With DFT-PBEsol, we obtain for Si₂GeN₄ (No. 11) a volume of the conventional unit cell (14 atoms) of 155.1 Å³.

Calculations on ZrScC (No. 14) with DFT-r2SCAN yield a cell volume (12 atoms) of 209.4 Å³.

With PET-OMat-S (machine-learned potential), we obtain for Ge2BiInTe5 (Cm) a cell volume of 604.0 Å³ and a number of formula units Z of 2.

With DFT-r2SCAN, we obtain for Nb₃KS₆ (No. 11) a unit-cell volume (Z = 4) of 966.0 Å³ and a volume per atom of 24.15 Å³.

With r2SCAN+rVV10, we obtain for C14H9BrN2O2 (P21) a unit cell volume (Z = 2) of 586.9 Å³ and a volume per atom of 10.48 Å³.

Calculations on Zn₄Se₃S (No. 215) with r2SCAN+rVV10 yield a volume of the conventional unit cell of 173.0 Å³ and a number of formula units Z of 1.

Calculations on AgScSrS₃ (No. 63) with DFT-r2SCAN yield a conventional cell volume (Z = 4) of 515.8 Å³.

With DFT-r2SCAN, we obtain for InSc₂YN (No. 123) a unit cell volume (5 atoms) of 96.29 Å³.

With MS2, we obtain for In₃Pd₃Mg₂ (No. 193) a unit cell volume of 291.5 Å³ and a number of formula units Z of 2.

Calculations on Mg₂AsSb₃ (No. 36) with DFT-PBEsol yield a cell volume V of 767.3 Å³ and a number of formula units Z of 4.

With BEEF-vdW, we obtain for Al₂GaInP₃As (No. 8) a cell volume of 366.1 Å³ and a number of atoms in the cell of 16.

With DFT-PBEsol, we obtain for LiCrCoIO6 (R3) a volume of the unit cell (hexagonal axes) of 301.5 Å³, a number of formula units Z of 3 and a volume per atom of 10.05 Å³.

Calculations on Pd2Cu7Al3 (Imm2) with PET-OMat-S (machine-learned potential) yield a unit-cell volume (24 atoms) of 311.4 Å³ and a volume per atom of 12.98 Å³.

With DFT-PBEsol, we obtain for Cr2B (I4/mcm) a cell volume V (Z = 4) of 109.5 Å³.

Calculations on Sn2Ge3Si3 (Cm) with DFT-PBEsol yield a volume of the unit cell of 390.2 Å³, a number of formula units Z of 2 and a volume per atom of 24.39 Å³.

With DFT-r2SCAN, we obtain for CdCa₂O₂I₂ (No. 12) a unit cell volume of 337.2 Å³, a number of formula units Z of 2 and a volume per atom of 24.09 Å³.